bilayer with WSi2N4 on top of ZrS2 by r2SCAN+rVV10 (remark: unreliable, as it has next to no gap) -> binding energy 16.8 meV/Å², spacing 3.30 Å, interface dipole -0.115 eV
bilayer with MoO3 on top of MgAl2S4 by r2SCAN+rVV10 (remark: unreliable, as it has next to no gap) -> binding energy 11.4 meV/Å², spacing 3.03 Å
bilayer with BiTeCl on top of In2Se3-oct by r2SCAN+rVV10 -> binding energy 10.19 meV/Å², spacing 3.348 Å
bilayer with PtSeS on top of WSTe by r2SCAN+rVV10 (remark: unreliable, as it has next to no gap) -> binding energy 16.94 meV/Å², spacing 3.61 Å, interface dipole 0.576 eV
bilayer with CF on top of PbBi2Te4 by r2SCAN+rVV10 -> binding energy 11.9 meV/Å², spacing 3.30 Å
bilayer with PtSTe on top of MoTeS by r2SCAN+rVV10 -> binding energy 16.81 meV/Å², spacing 3.583 Å, interface dipole -0.261 eV
bilayer with SnS on top of ZrNBr by r2SCAN+rVV10 -> binding energy 14.6 meV/Å², spacing 3.50 Å, interface dipole 0.0944 eV
MoTeS on WSSe by r2SCAN+rVV10 -> binding energy 18.0 meV/Å², spacing 3.44 Å, interface dipole 0.124 eV